Calculated properties

crystal, symmetry, functional, result
H-BLaO₃, -, DFT (r2SCAN), volume of the conventional unit cell 128.6 Å³; number of atoms in the cell 10; volume per atom 12.86 Å³
NiO₂Rh, "Pmmm, No. 47", r2SCAN+U, volume of the unit cell 43.12 Å³; number of formula units Z 1
CrF₅Sc, "Imma, No. 74", r2SCAN+U, volume of the conventional unit cell (Z = 4) 499.8 Å³
NiRuSi₄, "P4/mmm, No. 123", RPBE, conventional cell volume 86.90 Å³; number of formula units Z 1; volume per atom 14.48 Å³
AcK₂LaSe₄, "P2/m, No. 10", SCAN+rVV10, volume of the unit cell 262.6 Å³; number of formula units Z 1
Cs20As4TeS15F8, Cm, HSEsol, cell volume V 3423 Å³; number of atoms in the cell 96
B₂Ga₃InP₆, "P3m1, No. 156", DFT-PBEsol, cell volume V 214.5 Å³; number of atoms in the cell 12
Zr4CdGa, I422, DFT (r2SCAN), unit-cell volume 257.0 Å³; number of atoms in the cell 12